Computed values

YBiSe2 (#123) by MACE-MPA-0 (machine-learned potential) => unit-cell volume (Z = 1) 107.8 Å³
CaGa2Sb2O7 (#155) by r2SCAN => unit-cell volume (hexagonal axes, Z = 3) 571.0 Å³
ScAlN2 (Pmn21) by LDA (remark: doubtful: it relaxed to a cell whose proportions differ from the given one's by over 8%) => unit-cell volume 90.11 Å³, number of formula units Z 2, volume per atom 11.26 Å³
Na2TlInI4 (Imma) by HSE06 => unit-cell volume (Z = 4) 1256 Å³, volume per atom 39.26 Å³
RbFeNbSe3 (#11) by r2SCAN => unit-cell volume (12 atoms) 296.2 Å³
SbScO3 (#160) by MACE-MPA-0 (machine-learned potential) => unit-cell volume (hexagonal axes) 231.1 Å³, number of formula units Z 3, volume per atom 15.41 Å³
orthorhombic arsenic anhydride by HSE06 => unit-cell volume (28 atoms) 343.0 Å³
indium(II) telluride (#140) by PET-OMAD-S (machine-learned potential) => unit-cell volume (16 atoms) 489.1 Å³
C4H9PO4Se (Pc) by HSE06+D3 => unit-cell volume 429.5 Å³, number of atoms in the cell 38
NaCaP (#129) by r2SCAN => unit-cell volume (6 atoms) 136.9 Å³
Ni8GaB2 (#12) by r2SCAN => unit-cell volume (Z = 2) 219.3 Å³
AgAsSe (P-3m1) by HSE06 => unit-cell volume 155.8 Å³, number of formula units Z 2
Cs2TlPBr6 (#225) by r2SCAN => unit-cell volume 1462 Å³, number of atoms in the cell 40
ScZn2Ga (#63) by PBEsol => unit-cell volume (Z = 4) 259.0 Å³, volume per atom 16.19 Å³
Pb2Si3Ge5 (#160) by PBE => unit-cell volume (hexagonal axes) 783.7 Å³, number of formula units Z 3
Ta2WGeSi5 (#5) by PET-OMat-S (machine-learned potential) => unit-cell volume 263.2 Å³, number of atoms in the cell 18, volume per atom 14.62 Å³